Crystal  Symmetry  Method  Cell volume V [Å³]  Number of atoms in the cell
ZnPTe3  C2/m  PET-OMat-S+D3(BJ) (machine-learned potential)  552.2  20